Calculated properties

marcasite-type NiSe2 [Pnnm] by r2SCAN → maximum atomic magnetic moment μ_max 1.18 μ_B, magnetization 0.00 T, energetic preference for ferromagnetism over the lowest-lying alternative ordering -142 meV per magnetic atom
tetragonal TlNaS [#129] by PBEsol → formation enthalpy -0.6 eV per atom
tetragonal Zr2PdS4 [#141], neutral sulfur interstitial, 28-atom cell, μi = μi(pure element) by PBEsol → formation energy 0.6 eV
tetragonal Cs2Ag2ZrS4 [#132] by HSE06 → computed Eg (direct) 3.60 eV, bandgap calculated with spin–orbit coupling (SOC) 3.07 eV
rock-salt NaCl [Fm-3m] by diffusion Monte Carlo on cohesion (with LDA's fixed nodes, against r2SCAN+rVV10) → diffusion Monte Carlo correction to the cohesive energy -0.02 eV per atom
tetragonal HfFeAs [#129] by r2SCAN → formation enthalpy -0.7 eV per atom
CrB-type MnB by r2SCAN → distance between nearest boron atoms 1.80 Å, NN Mn–B separation 2.17 Å
Ima2 Sr2In2O5(100) on C2/m Al2O3(100) by r2SCAN+rVV10 → shortest interatomic distance across the interface 1.81 Å, interface dipole Δ -0.510 eV